GeOsSe in P21/c, element: Ge by r²SCAN+rVV10, harmonic => root-mean-square displacement of Ge along one axis at 298 K by r2SCAN with dispersion forces 0.063 Å